First-principles data

When tetragonal Tl2FBr (P4/mmm, No. 123) is calculated with PBEsol, the unit cell volume (Z = 1) is 120.0 Å³.
We ran r2SCAN on Ca2AuCu4As3 (P-4m2) and found that its unit cell volume (Z = 1) is 177.3 Å³ and its volume per atom is 17.73 Å³.